Simulation summary

Crystal; Space group; Functional; Remark; Conventional cell volume [Å³]; Number of atoms in the cell
LiY2RuO6; P21/c; DFT (PBEsol); not the ground state; 221.1; 20